crystal	symmetry	measured	functional	result
PdNb8	No. 69	-	PBEsol	density 9.14 g/cm³; states at Fermi level 1.17 per eV per atom
MgNiGe	P4/nmm	-	r²SCAN+rVV10	density 5.59 g/cm³; energy above competing phases 30 meV/atom; cohesive energy 3.93 eV/atom; states at Fermi level 0.56 per eV per atom
LuLiO2	No. 141	-	PBE	density 7.28 g/cm³; energy above competing phases 7 meV/atom; cohesive energy 5.92 eV/atom
In2EuP2	No. 194	density = 5.799 g/cm³ (hexagonal, single crystal, 90 K, X-ray density from lattice parameters)	r²SCAN+rVV10	density 5.84 g/cm³; energy above competing phases -44 meV/atom; cohesive energy 3.75 eV/atom; states at Fermi level 0.03 per eV per atom
B20 rhodium monosilicide	-	density = 8.513 g/cm³ (cubic)	PBE	density 8.28 g/cm³; cohesive energy 5.93 eV/atom; states at Fermi level 0.13 per eV per atom
CuMn2	No. 139	-	r2SCAN	density 7.18 g/cm³; energy above competing phases -96 meV/atom; cohesive energy 3.57 eV/atom; states at Fermi level 0.26 per eV per atom
TlLiTe	No. 129	-	r²SCAN+rVV10	density 6.66 g/cm³; cohesive energy 2.89 eV/atom
HgAs2O6	No. 162	-	r2SCAN	density 7.16 g/cm³; energy above competing phases -55 meV/atom; cohesive energy 3.72 eV/atom